Simulation summary

compound, space group, system, theory, result
Co5Cr, No. 12, "(100) slab, film thickness 7.3 Å", PBEsol+DMFT, Sommerfeld coefficient 67.50 mJ/(mol K²)
CuCo2MnN, No. 123, -, r²SCAN, energy above the convex hull 136 meV/atom; cohesive energy 4.37 eV atom⁻¹; N(E_F) 0.59 per eV per atom; γ_bare 6.90 mJ/(mol K²); crystallographic density D_x 7.68 g/cm^3
V2TiSe4S2, No. 156, -, r2SCAN+rVV10, energy above the convex hull 84 meV/atom; cohesive energy 4.54 eV atom⁻¹; N(E_F) 0.14 per eV per atom; γ_bare 3.06 mJ/(mol K²); crystallographic density D_x 4.71 g/cm^3
SnZr4Te5, No. 12, -, r2SCAN+rVV10, energy above the convex hull 99 meV/atom; cohesive energy 4.89 eV atom⁻¹; N(E_F) 0.43 per eV per atom; γ_bare 10.1 mJ/(mol K²); crystallographic density D_x 6.47 g/cm^3; ΔE_f with SOC -0.899 eV atom⁻¹